DFT results

CrSbF₁₀ (P2₁/c, monoclinic); r2SCAN+U+rVV10; electron mass (along b) 42 m_e
Al₂CaSiO₆ (P1, triclinic); r2SCAN meta-GGA; volume 11 Å³ per atom
Y2Sc (R3m); r2SCAN meta-GGA; net magnetic moment 0.0 μB per atom
silver tin antimonide Ag₄SnSb (P4/mmm, tetragonal); rev-vdW-DF2; volume 20 Å³ per atom